We ran r2SCAN+rVV10 on Sn3TeS8 (R-3m) and found that its electron mass (in the ab plane) is 0.38 m_e and its electron mass (along c) is 0.62 m_e.

When Ca3GeBr2 (Immm) is calculated with r2SCAN+rVV10, the electron mass (along a) is 0.23 m_e, the electron mass (along c) is 0.38 m_e and the electron mass (along b) is 0.93 m_e.

We ran r2SCAN meta-GGA on K2IrCl4F2 (C2/m) and found that its electron mass (along a) is 3.6 m_e and its electron mass (along b) is 5.2 m_e.

When Na2AgAlP2 (Ibam) is calculated with r2SCAN meta-GGA, the electron mass (along c) is 0.17 m_e, the electron mass (along b) is 0.20 m_e and the electron mass (along a) is 0.26 m_e.